Computed values

Q: What does r2SCAN+rVV10 give for orthorhombic ordered Mg$_{0.5}$Hg$_{0.5}$Se (space group Pmn2$_{1}$) (remark: the crystal is unstable)?
A: The ΔE for loss of solid elemental Se is 0.37 eV per Se atom.